- Ca<sub>2</sub>SbBr (C2/c): r2SCAN+rVV10 shifted to the HSE06 gap n(0) 2.51, high-frequency dielectric constant ε<sub>∞</sub> 6.30, 589 nm refractive index 3.08, Δn (long-wavelength limit) 0.071, birefringence at 589 nm 0.470, optical absorption edge at 1 μm⁻¹ (direct transitions only) 2.04 eV
- Ba<sub>6</sub>Zn<sub>6</sub>ZrS<sub>14</sub> (I4/mcm): r2SCAN+rVV10 shifted to the HSE06 gap n(0) 2.33, high-frequency dielectric constant ε<sub>∞</sub> 5.45, 589 nm refractive index 2.46, Δn (long-wavelength limit) 0.060, birefringence at 589 nm 0.078, optical absorption edge at 1 μm⁻¹ (direct transitions only) 2.81 eV
- Mg2PoS (I-42d): r2SCAN shifted to the HSE06 gap+SOC n(0) 2.33, high-frequency dielectric constant ε<sub>∞</sub> 5.45, 589 nm refractive index 2.58, Δn (long-wavelength limit) 0.004, birefringence at 589 nm 0.051, optical absorption edge at 1 μm⁻¹ (direct transitions only) 2.15 eV
- NiRe2O8 (C2/m): r2SCAN+U+rVV10 shifted to the HSE06 gap n(0) 2.04, high-frequency dielectric constant ε<sub>∞</sub> 4.18, 589 nm refractive index 2.10, Δn (long-wavelength limit) 0.021, birefringence at 589 nm 0.025, Abbe value 25